| Compound | Symmetry | Functional | Computed band-gap energy [eV] |
|---|---|---|---|
| monoclinic Al₃Ir₂Y₂ | C2/m, monoclinic | r²SCAN | 0.0 |
| rhombohedral Ni₂S₃ (nickel(III) sulfide) | R3̄, rhombohedral | HSE06 | 0.0 |